[r²SCAN] Fe50Co31B13C6 metallic glass (remark: a learned potential made the glass; this method failed its lab check): vibrational thermal conductivity at 300 K = 0.91 W/(m K)
[r²SCAN] Co61Ta18P21 metallic glass (remark: a learned potential made the glass; this method failed its lab check): vibrational thermal conductivity at 300 K = 0.65 W/(m K)